DFT results

According to DFT (r2SCAN), Ca₂Cu₅Al₁₂ [No. 166] has an absorption of a small sphere in water (400 to 700 nm) of 9.5 μm²/μm³ and an absorption of a small sphere in water (700 to 1350 nm) of 2.9 μm²/μm³.

At the DFT (r2SCAN) level, La₂Rh₄Ga₃Sn [No. 115] shows an absorption of a small sphere in water (400 to 700 nm) of 18 μm²/μm³ and an absorption of a small sphere in water (700 to 1350 nm) of 5.4 μm²/μm³.

According to DFT (r2SCAN), TiTaRh2 [P4/mmm] has an absorption of a small sphere in water (400 to 700 nm) of 11 μm²/μm³ and an absorption of a small sphere in water (700 to 1350 nm) of 5.7 μm²/μm³.

According to DFT (r2SCAN), Ba₂In₅Ga₃ [No. 115] has an absorption of a small sphere in water (400 to 700 nm) of 12 μm²/μm³ and an absorption of a small sphere in water (700 to 1350 nm) of 4.7 μm²/μm³.

At the r2SCAN+rVV10 level, half-Heusler LaPtBi [F-43m] shows an absorption of a small sphere in water (400 to 700 nm) of 16 μm²/μm³ and an absorption of a small sphere in water (700 to 1350 nm) of 2.0 μm²/μm³.

According to r2SCAN+rVV10, Sr₂MgAg₃Sb₄ [No. 115] has an absorption of a small sphere in water (400 to 700 nm) of 10 μm²/μm³ and an absorption of a small sphere in water (700 to 1350 nm) of 11 μm²/μm³.

At the DFT (r2SCAN) level, Ni2RhPd [I4/mmm] shows an absorption of a small sphere in water (400 to 700 nm) of 12 μm²/μm³ and an absorption of a small sphere in water (700 to 1350 nm) of 2.8 μm²/μm³.

At the DFT (r2SCAN) level, RuZn₇ [No. 225] shows an absorption of a small sphere in water (400 to 700 nm) of 9.1 μm²/μm³ and an absorption of a small sphere in water (700 to 1350 nm) of 4.8 μm²/μm³.

At the DFT (r2SCAN) level, La₂RhCu₃ [No. 25] shows an absorption of a small sphere in water (400 to 700 nm) of 17 μm²/μm³ and an absorption of a small sphere in water (700 to 1350 nm) of 5.6 μm²/μm³.

According to DFT (r2SCAN), Ca₂Rh₃PtSn₄ [No. 115] has an absorption of a small sphere in water (400 to 700 nm) of 28 μm²/μm³ and an absorption of a small sphere in water (700 to 1350 nm) of 5.2 μm²/μm³.

According to DFT (r2SCAN), Zr₄Ru₇P₆ [No. 229] has an absorption of a small sphere in water (400 to 700 nm) of 7.5 μm²/μm³ and an absorption of a small sphere in water (700 to 1350 nm) of 2.6 μm²/μm³.

According to DFT (r2SCAN), Y₆Cu₅Au [No. 65] has an absorption of a small sphere in water (400 to 700 nm) of 31 μm²/μm³ and an absorption of a small sphere in water (700 to 1350 nm) of 6.1 μm²/μm³.

According to DFT (r2SCAN), Sr₂Ag₃AuSn₄ [No. 115] has an absorption of a small sphere in water (400 to 700 nm) of 23 μm²/μm³ and an absorption of a small sphere in water (700 to 1350 nm) of 6.4 μm²/μm³.

According to DFT (r2SCAN), La2In3Sn3 [Pmmm] has an absorption of a small sphere in water (400 to 700 nm) of 15 μm²/μm³ and an absorption of a small sphere in water (700 to 1350 nm) of 3.1 μm²/μm³.

At the DFT (r2SCAN) level, NiPt4Cu [P4/mmm] shows an absorption of a small sphere in water (400 to 700 nm) of 14 μm²/μm³ and an absorption of a small sphere in water (700 to 1350 nm) of 2.7 μm²/μm³.

At the DFT (r2SCAN) level, Y₂AuAl₆Si₄ [No. 166] shows an absorption of a small sphere in water (400 to 700 nm) of 12 μm²/μm³ and an absorption of a small sphere in water (700 to 1350 nm) of 6.4 μm²/μm³.

At the DFT (r2SCAN) level, In₂Rh₂O₇ [No. 227] shows an absorption of a small sphere in water (400 to 700 nm) of 2.9 μm²/μm³ and an absorption of a small sphere in water (700 to 1350 nm) of 5.8 μm²/μm³.

At the DFT (r2SCAN) level, SrZn₂Si₂ [No. 129] shows an absorption of a small sphere in water (400 to 700 nm) of 9.2 μm²/μm³ and an absorption of a small sphere in water (700 to 1350 nm) of 7.2 μm²/μm³.

According to DFT (r2SCAN), ScAuZnGa [No. 216] has an absorption of a small sphere in water (400 to 700 nm) of 16 μm²/μm³ and an absorption of a small sphere in water (700 to 1350 nm) of 3.7 μm²/μm³.

At the DFT (r2SCAN) level, Au₄InSnSb₂ [No. 139] shows an absorption of a small sphere in water (400 to 700 nm) of 6.7 μm²/μm³ and an absorption of a small sphere in water (700 to 1350 nm) of 2.1 μm²/μm³.

According to DFT (r2SCAN), HfCu4In [F-43m] has an absorption of a small sphere in water (400 to 700 nm) of 14 μm²/μm³ and an absorption of a small sphere in water (700 to 1350 nm) of 1.9 μm²/μm³.

According to DFT (r2SCAN), Ti₅InBi₂ [No. 140] has an absorption of a small sphere in water (400 to 700 nm) of 14 μm²/μm³ and an absorption of a small sphere in water (700 to 1350 nm) of 5.8 μm²/μm³.

According to DFT (r2SCAN), Sc6P2O [P21/c] has an absorption of a small sphere in water (400 to 700 nm) of 22 μm²/μm³ and an absorption of a small sphere in water (700 to 1350 nm) of 7.3 μm²/μm³.

According to DFT (r2SCAN), Sr2CuGa3Al4 [P-4m2] has an absorption of a small sphere in water (400 to 700 nm) of 10 μm²/μm³ and an absorption of a small sphere in water (700 to 1350 nm) of 6.0 μm²/μm³.